First-principles data

| Compound | Space group | Method | Phonon entropy Sph(50 K) [J/(mol K)] | Phonon entropy Sph(100 K) [J/(mol K)] | Phonon entropy Sph(200 K) [J/(mol K)] | Phonon entropy Sph(298 K) [J/(mol K)] | Phonon entropy Sph(600 K) [J/(mol K)] | Phonon entropy Sph(1000 K) [J/(mol K)] |
|---|---|---|---|---|---|---|---|---|
| cesium manganese hydride Cs3MnH5 | I4/mcm | DFT-r2SCAN | 68.4 | 130.5 | 212.4 | 271.8 | 397.8 | 502.2 |
| Li4As2O7 | P-1 | DFT-r2SCAN | 13 | 47 | 131 | 211 | 394 | 549 |